{"formula": "L12 ThRh3", "xc": "BLYP", "net moment [μB/atom]": 0.00}
{"formula": "LaIr2Sn2", "sg": "I4/mmm, no. 139", "xc": "r²SCAN", "states at the Fermi level per eV per atom of its element (La 5d)": 0.66, "states at the Fermi level per eV per atom of its element (La 4f)": 0.11, "states at the Fermi level per eV per atom of its element (Ir 5d)": 0.80, "states at the Fermi level per eV per atom of its element (Sn 5s)": 0.044, "states at the Fermi level per eV per atom of its element (Sn 5p)": 0.32}
{"formula": "type-II clathrate germanium", "sg": "Fd-3m, no. 227", "case": "at a temperature of 600 K", "xc": "r²SCAN", "cubic forces at classical thermal displacements percent of harmonic": 21, "four phonon percent of heat carrying phonons scattering": 10, "tunnelling percent of conductivity": 2}
{"formula": "Zr6C2N", "sg": "P42/mnm, no. 136", "xc": "r²SCAN", "nearest neighbours (Zr–N) [Å]": 2.28, "nearest neighbours (Zr–C) [Å]": 2.31}